According to HSE06, Ba2Fe2O5 (Cmcm) has a calculated band gap of 4.4 eV.
According to r2SCAN, Ba2RhTiO6 (Fm-3m) has a mean Bader charge (Ba) of 1.58 e, a mean Bader charge (Rh) of 1.61 e, a mean Bader charge (Ti) of 2.28 e and a mean Bader charge (O) of -1.18 e.
According to r2SCAN+DMFT at 600 K with a fixed double counting, paramagnetic, Co$_{4}$PtRh$_{5}$ (Amm2) (double counting: fixed, bands: r2scan, kelvin: 600) has a paramagnet's gap by DMFT of 0.0 eV, a paramagnet's largest lasting local moment along one axis by DMFT of 0.90 μB and a largest instantaneous local moment along one axis by DMFT of 1.68 μB.
According to r2SCAN, Mg2Ir3In (Cmmm) has a plasma frequency of 6.74 eV, a rms Fermi velocity of 9.16 ×10⁵ m/s, a resistivity times mean free path of 10.1 ×10⁻¹⁶ Ω m², a lowest plasma frequency of 6.62 eV, a highest plasma frequency of 6.93 eV and a resistivity times mean free path along best axis of 9.29 ×10⁻¹⁶ Ω m².